| Formula | Space group | Functional | Remark | Result |
|---|---|---|---|---|
| iridium trisilicide (IrSi3) | P63mc, No. 186 | r2SCAN | - | magnetic moment 0.00 μB/formula unit |
| GeRu2O5 | I41/amd | r2SCAN | the magnetic order is undecided | total magnetic moment 2.0 μB per formula unit |
| intermetallic Co2Pd3Fe4 | C2/m, No. 12 | PBEsol | another spin order may be lower | net moment per formula unit 15.27 μB |
| KFe(CO)3(CN)3 | R-3 | r2SCAN+rVV10 | - | net moment per formula unit 0.00 μB |